- corundum (aluminium oxide), N-for-O substitution paired with a Hf-for-Al substitution: PBE0 transition level above valence band (+2/+1) 1.45 eV, transition level above valence band (+1/0) 2.53 eV, transition level above valence band (0/-1) 7.86 eV, transition level above valence band (-1/-2) 8.16 eV
- RbTmO2 (R-3m), Zr-for-Tm substitution: DD-RSH-CAM (remark: further charges may be stable; 4f levels left out) transition level above valence band (+1/0) 6.16 eV, transition level below conduction band (+1/0) 0.65 eV
- WO3 (Pbcn), S on O's site, site 8d at 0.22 0.49 0.01: r2SCAN with HSE06 band edges (remark: further charges may be stable) transition level above valence band (+4/0) 2.42 eV
- K2UO4 (I4/mmm), K vacancy: r2SCAN with HSE06 band edges transition level above valence band (0/-1) 0.70 eV, transition level below conduction band (0/-1) 3.22 eV
- Ca3AsCl3 (Pm-3m), As vacancy: HSE06 (remark: further charges may be stable) transition level above valence band (+2/+1) 0.47 eV, transition level below conduction band (+2/+1) 2.26 eV
- Cd3TeS2 (Fdd2), F-for-Te substitution: r2SCAN+rVV10 with HSE06 band edges transition level above valence band (+1/-1) 1.51 eV, transition level below conduction band (+1/-1) 0.16 eV
- GaAlP2 (I-42d), O on P's site: HSE06 (remark: further charges may be stable) transition level above valence band (+1/-1) 1.57 eV, transition level below conduction band (+1/-1) 0.71 eV
- silver zinc phosphate (AgZnPO4) (P2_1), Mn-for-Zn substitution, 2a (0.06, 0.69, 0.67): HSE06 (remark: further charges may be stable) transition level above valence band (+1/0) 0.71 eV, transition level below conduction band (+1/0) 3.19 eV
- Ba4Ga2O7 (P21/c), interstitial H: DD-RSH-CAM transition level above valence band (+1/-1) 4.64 eV, transition level below conduction band (+1/-1) 1.92 eV
- barium tungstate (BaWO4) (P2_1/c), Nb-for-W substitution, Wyck. 4e, frac. coords [0.01, 0.16, 0.42]: HSE06 transition level above valence band (+2/+1) 1.01 eV, transition level below conduction band (+2/+1) 4.13 eV, transition level above valence band (+1/-1) 1.38 eV, transition level below conduction band (+1/-1) 3.75 eV
- scheelite-type potassium pertechnetate, O vacancy: r2SCAN with HSE06 band edges (remark: further charges may be stable) transition level above valence band (+2/+1) 1.64 eV, transition level below conduction band (+2/+1) 3.13 eV, transition level above valence band (+1/0) 2.95 eV, transition level below conduction band (+1/0) 1.82 eV
- ZnInGeAs3 (Cm), Sb-for-Ge substitution: HSE06 transition level above valence band (+1/0) 0.30 eV, transition level below conduction band (+1/0) 0.00 eV